Task: estimate the BEEF-vdW result for Ca1 H1 N2 Sr1 in P$\bar{1}$, No. 2.
Answer: cell volume 168.8 Å³, number of formula units Z 2 and volume per atom 16.88 Å³

Task: estimate the PET-OMAD-S (machine-learned potential) result for cubic potassium hexabromostannate(IV).
Answer: cell volume (36 atoms) 1165 Å³